DFT results

Q: What does r²SCAN+rVV10 give for monoclinic Sr2Sc3Bi4 [P2_1/c]?
A: The formation enthalpy is -0.9 eV per atom.

Q: What does DFT (PBEsol) give for V_Pd^{×} (next to 5 Hf, 3 Pd and 4 Si) in monoclinic HfPdSi [P2_1/m] (36-atom cell, from the pure elements)?
A: The E_f is 2.7 eV.